According to r2SCAN+rVV10, orthorhombic ZrSnTe<sub>4</sub> in No. 36 has a 4d orbital population per Zr atom (occupied states) of 3.0, a band center ε_4d − E<sub>VBM</sub> of occupied Zr states of -2.61 eV, a 5s orbital population per Sn atom (occupied states) of 1.6, a band center ε_5s − E<sub>VBM</sub> of occupied Sn states of -7.17 eV, a 5p orbital population per Sn atom (occupied states) of 2.2 and a 5s orbital population per Te atom (occupied states) of 1.8.
According to HSE06, orthorhombic TlMnBr<sub>3</sub> in No. 62 has a size of the largest magnetic moment inside any manganese atomic sphere of 4.52 μB.
At the r2SCAN+rVV10 level, triclinic Ag<sub>4</sub>Hg<sub>3</sub>Sn<sub>2</sub>Se<sub>9</sub> in No. 1 shows an E_above_hull of 28 meV per atom, a cohesive energy of 2.81 eV atom⁻¹, a ρ<sub>calc</sub> of 6.79 g/cm^3 and a formation energy with SOC of -0.248 eV atom⁻¹.
At the LDA level, Sr6Al4As5P3 in P1 (remark: doubtful: it includes the strain energy of another functional's geometry) shows an energy of mixing ΔE<sub>mix</sub> (reference states: Sr<sub>3</sub>Al<sub>2</sub>P<sub>4</sub> and Sr<sub>3</sub>Al<sub>2</sub>As<sub>4</sub>, both in space group C2/c) of -1.256 meV per atom.
According to optPBE-vdW, tetragonal Zr<sub>4</sub>CuIn<sub>3</sub> in No. 123 has a calculated VBM–CBM gap of 0.00 eV.
According to r2SCAN+D3(BJ), C12H8AuN5O3 in C2, No. 5 (biaxial ε∥ = -1.5%, (001) plane) has a m<sub>e</sub>* of 2.23 mₑ.
According to r2SCAN+U, monoclinic Na<sub>3</sub>Ca<sub>2</sub>UO<sub>6</sub> in No. 12 has an E_above_hull of 0.0 meV per atom and a ρ<sub>calc</sub> of 4.84 g/cm^3.
At the r²SCAN level, rhombohedral Ca<sub>2</sub>Ni<sub>3</sub>Pt in No. 166 (remark: metallic, and in good metals electrons carry most of the heat) shows a carrier thermal conductivity at 300 K according to the Wiedemann–Franz law of 31 W m⁻¹ K⁻¹, a ratio of bulk modulus to shear modulus of 2.23, a compressional wave velocity of 4.79 km s⁻¹, a v<sub>t</sub> of 2.54 km s⁻¹, a Debye sound velocity v<sub>D</sub> of 2.84 km s⁻¹, a characteristic Debye temperature Θ of 336 K and a minimum lattice contribution to the thermal conductivity of 0.87 W m⁻¹ K⁻¹.
At the r²SCAN level, MnAg2 in P4/nmm (on the lattice of TiAg2) shows a DOS within ~0.2 eV of E<sub>F</sub> of 0.505 states/eV per atom, a DOS spin polarization near E<sub>F</sub> of -47.59 % and a maximum spin magnetic moment on a single atom of 3.920 μB.
According to SevenNet-l3i5+D3(BJ) (machine-learned potential), trigonal Mg<sub>2</sub>GeO<sub>4</sub> in No. 164 has a formation enthalpy of -2.37 eV atom⁻¹.
At the r²SCAN level, tetragonal Cr<sub>3</sub>PdN in No. 115 shows a 3d-projected local density of states at the Fermi level per eV per chromium atom of 0.65, a 4d-projected local density of states at the Fermi level per eV per palladium atom of 0.25 and a 2p-projected local density of states at the Fermi level per eV per nitrogen atom of 0.22.
At the r²SCAN level, Li2PtAl2 in R-3m shows a smallest lithium–lithium separation d<sub>min</sub> of 2.56 Å and a distance between the nearest platinum and aluminum atoms of 2.58 Å.
According to r2SCAN+rVV10, Pt3Sn(111) on O-ended PtCoO2(0001) (delafossite structure) has an interfacial cleavage energy of 2.68 J/m^2, an adhesion work (no more than twice the surface energy of the metal) of 2.68 J/m^2 and an interfacial separation of 2.11 Å.
According to r2SCAN+rVV10, monoclinic ordered Y<sub>2</sub>SbTe<sub>0.5</sub>Se<sub>0.5</sub> in No. 10 has a formation enthalpy of -1.61 eV atom⁻¹.
At the r2SCAN+rVV10 level, triclinic C<sub>8</sub>H<sub>8</sub>ClNO<sub>6</sub> in No. 2 shows an absolute value of the nuclear quadrupole coupling constant of chlorine of 0.958 MHz and a highest-frequency Cl NQR line of 0.547 MHz.
At the r²SCAN level, cubic MnFe in No. 221 shows a mean atomic volume of 12.7 Å^3/atom.